First-principles data

Compound	Symmetry	Theory	Remark	Result
Pt6Ta2Si	P-6	PET-OMAD-S (machine-learned potential)	-	volume of the conventional unit cell 138.3 Å³; number of formula units Z 1
K2LiCoF6	No. 71	r2SCAN+U	-	cell volume V 250.8 Å³; number of atoms in the cell 20
GaAl3N3P	No. 6	SevenNet-l3i5 (machine-learned potential)	-	volume of the conventional unit cell (8 atoms) 102.4 Å³
NaMoGa2F6	No. 225	MS1	-	unit cell volume (Z = 4) 620.3 Å³
Cd2STe	No. 115	PBE	-	conventional cell volume 122.4 Å³; number of formula units Z 1; volume per atom 30.60 Å³
Rb2SbCl6	No. 225	r2SCAN+rVV10	-	unit cell volume 1015 Å³; number of formula units Z 4
CoRuAl	No. 107	MACE-MPA-0 (machine-learned potential)	-	unit-cell volume (Z = 2) 74.80 Å³
rhombohedral Sb2Te3	-	BEEF-vdW	-	unit cell volume (hexagonal axes, 15 atoms) 523.1 Å³; volume per atom 34.87 Å³
KEuP4O12	No. 14	r2SCAN	-	cell volume 977.0 Å³; number of formula units Z 4
Pb2FeTaO6	No. 123	WC	not the ground state	volume of the conventional unit cell (10 atoms) 125.6 Å³
Sr2Y2O5	P21/m	r2SCAN	-	cell volume (Z = 8) 1107 Å³; volume per atom 15.37 Å³
Au3Cu	R-3m	EAM (force field)	-	unit cell volume (hexagonal axes, 12 atoms) 184.4 Å³
wurtzite GaSb	P63mc	AM05	-	volume of the unit cell (4 atoms) 117.0 Å³
ThCo2Ga2	No. 139	r2SCAN	-	unit cell volume 171.8 Å³; number of atoms in the cell 10
MgGeN2	No. 166	PET-OMAD-S (machine-learned potential)	-	cell volume (hexagonal axes) 113.5 Å³; number of atoms in the cell 12; volume per atom 9.460 Å³
rocksalt TiB	No. 225	PBEsol	-	volume of the conventional unit cell (Z = 4) 90.54 Å³
Sc2Pt2In	P4/mbm	PET-OMat-S (machine-learned potential)	-	volume of the conventional unit cell 194.5 Å³; number of formula units Z 2; volume per atom 19.45 Å³
PbSe	R3m	r2SCAN	-	conventional cell volume (hexagonal axes) 640.3 Å³; number of atoms in the cell 18
ordered PdSi0.5Ge0.5	No. 26	r2SCAN	-	unit-cell volume 123.7 Å³; number of atoms in the cell 8
KV2O3	No. 8	r2SCAN+U	-	cell volume V (Z = 2) 139.8 Å³
Cm2Br5	No. 11	r2SCAN+rVV10	-	unit cell volume 419.4 Å³; number of atoms in the cell 14
Rb2PdTe2	No. 71	PET-OMat-S (machine-learned potential)	-	volume of the conventional unit cell (Z = 2) 363.2 Å³
NaTmTi2O6	Pmn21	HSE06+D3	-	volume of the unit cell (Z = 2) 208.8 Å³
Tl2CdSnTe4	No. 121	HSEsol	-	cell volume V 509.1 Å³; number of atoms in the cell 16
In3BSbAs3	No. 160	PET-OMat-S (machine-learned potential)	-	cell volume V (hexagonal axes) 643.1 Å³; number of atoms in the cell 24
CLYC (Cs2LiYCl6)	-	AM05	-	unit-cell volume 1165 Å³; number of formula units Z 4
Ag3As11	No. 8	PET-OMat-S (machine-learned potential)	-	unit cell volume (Z = 2) 722.9 Å³
Sr4Au2Bi5	No. 10	r2SCAN+rVV10	-	unit cell volume (Z = 1) 342.0 Å³; volume per atom 31.09 Å³
WVS3Se	No. 156	HSE06+D3(BJ)	-	unit cell volume (Z = 1) 102.4 Å³; volume per atom 17.06 Å³
Ba2ZrPbO6	No. 123	PBE	-	unit cell volume (10 atoms) 160.2 Å³
Cu2Cd3(PO4)4	P1	r2SCAN+U	-	volume of the unit cell 324.0 Å³; number of formula units Z 1
Ba2CaUO6	No. 14	r2SCAN	-	cell volume (Z = 2) 327.6 Å³